{"formula": "KScPb₂O₆", "sg": "Amm2, #38", "xc": "LDA", "unit-cell volume [Å³]": 285.6, "number of formula units Z": 2, "volume per atom [Å³]": 14.28}
{"formula": "TiZrSe₂Te₂", "sg": "C2/m, #12", "xc": "r2SCAN+D3(BJ)", "unit cell volume (12 atoms) [Å³]": 317.8}
{"formula": "CaRuGa₂", "sg": "R-3m, #166", "xc": "PET-MAD-S 1.6 (machine-learned potential)", "volume of the unit cell (hexagonal axes) [Å³]": 241.0, "number of atoms in the cell": 12}
{"formula": "Mg2NiAu4", "sg": "I4/mmm", "xc": "optB86b-vdW", "volume of the conventional unit cell (Z = 2) [Å³]": 243.5, "volume per atom [Å³]": 17.40}
{"formula": "Sc2FeSiGe", "sg": "C2/m", "xc": "LDA", "cell volume [Å³]": 312.9, "number of formula units Z": 4, "volume per atom [Å³]": 15.64}
{"formula": "Pb₃S₂Br₂", "sg": "C2/m, #12", "xc": "r2SCAN", "volume of the conventional unit cell (14 atoms) [Å³]": 464.9}
{"formula": "L12 Pd₃Au", "xc": "optB88-vdW", "unit cell volume (4 atoms) [Å³]": 63.61}
{"formula": "YSc₂In₂N₅", "sg": "R3m, #160", "xc": "r2SCAN", "unit-cell volume (hexagonal axes, 30 atoms) [Å³]": 377.3}
{"formula": "ScZrCoSi₂", "sg": "C2/m, #12", "xc": "r2SCAN", "unit cell volume [Å³]": 321.6, "number of atoms in the cell": 20, "volume per atom [Å³]": 16.08}
{"formula": "BAl₂As₂Sb", "sg": "I-4m2, #119", "xc": "PET-OMAD-S+D3(BJ) (machine-learned potential)", "volume of the unit cell (12 atoms) [Å³]": 249.2, "volume per atom [Å³]": 20.76}
{"formula": "WPt5", "sg": "P2/m", "xc": "vdW-DF2", "volume of the unit cell (Z = 1) [Å³]": 103.2}
{"formula": "MgZn₁₅Ge₁₆P₃₂", "sg": "I-4, #82", "xc": "r2SCAN", "unit cell volume [Å³]": 2565, "number of formula units Z": 2}